crystal	symmetry	theory	result
Zr2TcFe3	P63/mmc	r2SCAN	cell volume (Z = 2) 184.4 Å³; volume per atom 15.37 Å³
CaTi(PO4)2	C2/m	r2SCAN	conventional cell volume (Z = 2) 292.3 Å³; volume per atom 12.18 Å³
AuZn	No. 166	SevenNet-l3i5 (machine-learned potential)	unit-cell volume (hexagonal axes, 6 atoms) 97.65 Å³
demicheleite-(Cl) (BiSCl)	-	rev-vdW-DF2	volume of the conventional unit cell 310.0 Å³; number of formula units Z 4
K2PdSe10	Pbam	rev-vdW-DF2	unit cell volume 1494 Å³; number of atoms in the cell 52
Ti2MnRh	P4/mmm	PET-OMat-S (machine-learned potential)	cell volume V (4 atoms) 55.99 Å³
ZrAl2	No. 191	PBEsol	conventional cell volume 53.02 Å³; number of atoms in the cell 3
ordered In0.75Al0.25N	No. 6	SevenNet-0 (machine-learned potential)	cell volume (8 atoms) 116.8 Å³
Lu8Si4O19(O2)	No. 1	PBE0	unit cell volume (Z = 1) 422.7 Å³
MgTeMoO6	No. 18	rVV10	volume of the conventional unit cell (Z = 2) 242.1 Å³
In5P3As2	I-4m2	MACE-MPA-0 (machine-learned potential)	unit-cell volume 556.0 Å³; number of atoms in the cell 20; volume per atom 27.80 Å³
NbSn2	No. 140	HSEsol+SOC	volume of the conventional unit cell 259.5 Å³; number of formula units Z 4